Calculated properties

ordered Sn₀.₅Ge₀.₅Te (R3m, rhombohedral), electrons
functional: r2SCAN+SOC
remark: The undoped crystal's own electrons and holes change the coefficient by 10 μV/K or more up to 10²⁰ per cm³ at 300 K, up to 10²⁰ at 600 K and up to 10²⁰ at 900 K, and the second set's often at heavier doping and lower temperature too. Those values hang on the overlap, and on giving electrons and holes the same relaxation time. r2SCAN can close a real gap. HSE06 gives these bands a gap of 0.05 eV
Seebeck coefficient at 300 K (doping 1e+18 per cm³): -60 μV/K
Seebeck coefficient at 300 K (doping 1e+19 per cm³): -81 μV/K
Seebeck coefficient at 300 K (doping 1e+20 per cm³): -122 μV/K
Seebeck coefficient at 300 K (doping 1e+21 per cm³): -41 μV/K

TlPt2S3 (P-3m1), at 300 K
functional: r2SCAN
lattice thermal conductivity (a): 3.1 W/(m K)
lattice thermal conductivity (b): 3.1 W/(m K)
lattice thermal conductivity (c): 0.36 W/(m K)

C₅H₁₁Cl₂O₃V (P-1, triclinic)
functional: r2SCAN+rVV10
energy above hull: 144 meV/atom
cohesive energy: 4.29 eV/atom
density: 1.81 g/cm³

Hg₂CdSTe₂ (Cm, monoclinic)
functional: r2SCAN
mean distance from the Cd site to its first shell of neighbours: 2.534 Å